Simulation summary

compound, space group, functional, result
Zr6O3N, R-3, DFT-PBEsol, unit cell volume (hexagonal axes) 843.5 Å³; number of atoms in the cell 60; volume per atom 14.06 Å³
PtHgSb3, I4mm, PBE+D3(BJ), volume of the unit cell (10 atoms) 230.1 Å³
CaSb2S4, R-3m, DFT-r2SCAN, "cell volume V (hexagonal axes, 21 atoms) 524.6 Å³; volume per atom 24.98 Å³"
wurtzite InSb, -, TPSS, unit cell volume (4 atoms) 143.5 Å³
Li6CO, P-6m2, DFT-PBEsol, unit-cell volume (Z = 1) 78.75 Å³; volume per atom 9.844 Å³
Mg3ZnSe4, P-43m, DFT-PBEsol, unit cell volume 201.5 Å³; number of atoms in the cell 8
Nb3Mo3RuCu, Pmm2, HSEsol, volume of the unit cell (Z = 1) 122.7 Å³
La2ZnAl3, R-3m, r2SCAN+rVV10, cell volume V (hexagonal axes) 390.6 Å³; number of formula units Z 3